Simulation summary

Calculations on the neptunium monosulfide (110) surface (space group Fm-3m, No. 225) (9.6 Å film) with LDA yield a magnetization M of 1.99 μ_B/atom.
With r2SCAN, we obtain for TmTl7 (space group Fm-3m, No. 225) (remark: 4f moments left out) a magnetization M of 0.00 μ_B/atom.
Calculations on HfAu2 (space group I4/mmm) with r2SCAN yield a magnetization M of 0.06 μ_B/atom.
With r2SCAN, we obtain for Be4Al (space group I4/m) a magnetization M of 0.00 μ_B/atom.
Calculations on Hf5ZnIn3 (space group P63/mcm, No. 193) with r2SCAN yield a magnetization M of 0.00 μ_B/atom.
With r2SCAN0, we obtain for zircon-type europium(III) vanadate a magnetization M of 1.00 μ_B/atom.
With r2SCAN, we obtain for NaCuPO4 (space group P212121) a magnetization M of 0.00 μ_B/atom.
With r2SCAN, we obtain for Mg2Pd2H (space group Cmce) a magnetization M of 0.00 μ_B/atom.